DFT results

According to r2SCAN + SOC, electrons in DyMoB4 [Pbam] (remark: The undoped crystal's own electrons and holes change the coefficient by 10 μV/K or more up to 10¹⁸ per cm³ at 300 K, up to 10²⁰ at 600 K and up to 10²⁰ at 900 K, and the second set's often at heavier doping and lower temperature too. Those values hang on the gap, and on giving electrons and holes the same relaxation time. r2SCAN usually makes a gap too narrow. In the DFT code and without spin-orbit coupling, HSE06 gives these bands a gap of 0.49 eV) has a maximum PF/τ at 300 K of 25 ×10¹⁰ W/(m K² s), a maximum PF/τ at 600 K of 60 ×10¹⁰ W/(m K² s) and a maximum PF/τ at 900 K of 80 ×10¹⁰ W/(m K² s).
At the HSE06 + SOC level, n-type carriers in Cu2Se3SiTeZn [Cm, #8] shows a maximum PF/τ at 300 K of 3.4 ×10¹⁰ W/(m K² s), a maximum PF/τ at 600 K of 13 ×10¹⁰ W/(m K² s) and a maximum PF/τ at 900 K of 27 ×10¹⁰ W/(m K² s).
At the r2SCAN + SOC level, holes in Zr2NiRuBi2 [I-42d] (remark: The undoped crystal's own electrons and holes change the coefficient by 10 μV/K or more up to 10¹⁸ per cm³ at 600 K and up to 10¹⁹ at 900 K, and the second set's often at heavier doping and lower temperature too. Those values, of which some even have their sign reversed, hang on the gap, and on giving electrons and holes the same relaxation time. HSE06 gives these bands a gap of 0.67 eV) shows a maximum PF/τ at 300 K of 18 ×10¹⁰ W/(m K² s), a maximum PF/τ at 600 K of 44 ×10¹⁰ W/(m K² s) and a maximum PF/τ at 900 K of 62 ×10¹⁰ W/(m K² s).
According to HSE06 + SOC, n-type carriers in BaO8PdS2 [C2/m, #12] has a maximum PF/τ at 300 K of 20 ×10¹⁰ W/(m K² s), a maximum PF/τ at 600 K of 27 ×10¹⁰ W/(m K² s) and a maximum PF/τ at 900 K of 31 ×10¹⁰ W/(m K² s).